r2SCAN+rVV10 run on In2Te2Se (Cc, #9), absolute temperature 300 K finished: wavenumber below which vibrational modes carry 50% of the heat current = 24 cm-1, wavenumber below which vibrational modes carry 90% of the heat current = 44 cm-1
DFT-r2SCAN run on BaCaPd (P21/m) (remark: without LO-TO splitting) finished: highest Γ-point phonon frequency = 176 cm-1
r2SCAN shifted to the HSE06 gap run on BaTiRuO6 (P312) finished: n∞ = 2.53, electronic part of the relative permittivity (εel) = 6.40, birefringence Δn at long wavelengths = 0.467, birefringence at 589 nm = 1.595, threshold energy for direct absorption of 1 per micrometer = 1.61 eV, theoretical absorption edge offset above Eg = 0.01 eV
r2SCAN+rVV10 run on Bi(0001) on Mo2N(100) (anti-anatase structure) finished: interfacial distance = 2.51 Å
r2SCAN+U run on NiCr2TiO6 (R3) finished: 298 K rms displacement ⟨u_c²⟩^(1/2) of oxygen atoms = 0.068 Å, rms displacement of O perpendicular to c at 298 K = 0.064 Å
HSE06 + SOC run on BIBO (BiBO), hole carriers finished: thermopower S with 1e+18 carriers/cm³ at 600 K = 710 μV K⁻¹, thermopower S with 1e+19 carriers/cm³ at 600 K = 511 μV K⁻¹, thermopower S with 1e+20 carriers/cm³ at 600 K = 314 μV K⁻¹, thermopower S with 1e+21 carriers/cm³ at 600 K = 128 μV K⁻¹
TASK run on AgGaSe2 (silver gallium diselenide) (R-3m, #166) finished: theoretical bandgap = 1.07 eV; vs measured: AgGaSe2 (I-42d): band gap = 1.83 eV
DFT-HSE06 run on (0001) SrIrTeO6 surface (P312, #149), outermost layer a half-occupied layer of Sr, subsurface 3 O, from the bulk band edges finished: E_vac − E_VBM = 3.83 eV
r2SCAN+rVV10 run on PdGeSeS2 (C2/m, #12) finished: G = 13.1 GPa, tensile modulus = 34.1 GPa, Poisson's ratio (μ) = 0.30, calculated density = 4.77 g/cm^3, hydrostatic bulk modulus = 23.2 GPa, universal elastic anisotropy (AU) = 5.4
BEEF-vdW run on Ba-Au-Ga compound Ba2Au3Ga (Pmm2, #25) finished: density of states N(E) averaged over approximately EF ± 0.2 eV = 0.587 states/eV per atom
DFT-HSE06 run on In-Ag compound InAg (P63/mmc, #194) (remark: without LO-TO splitting) finished: highest Γ-point phonon frequency = 166 cm-1
vdW-DF2 run on Sr-La-Zn-In compound SrLaZn3In (P3m1, #156) finished: volume per atom = 28.3 Å³ per atom
DFT-r2SCAN run on Sc5Mn2C7 (scandium manganese carbide) (Cmmm, #65) finished: resistivity × MFP, worst axis = 276 ×10⁻¹⁶ Ω m²
DFT-r2SCAN run on MnCo2Ni5 (Fmm2) finished: 3d-projected local density of states at the Fermi level per eV per manganese atom = 0.26, 3d-projected local density of states at the Fermi level per eV per cobalt atom = 0.92, 3d-projected local density of states at the Fermi level per eV per nickel atom = 0.61
DFT-PBEsol run on Co6Fe3Al2In (Immm), -2.25% uniaxial strain along [100] finished: largest In–ligand distance in the first coordination shell = 2.922 Å, mean lateral strain ε_lat = 0.718 %
r2SCAN+SOC run on V-Cu compound V2Cu (Fmmm, #69), lattice fixed to that of V2Pd finished: lowest ω_opt(Γ) (< 0 if imaginary) = 115.3 cm-1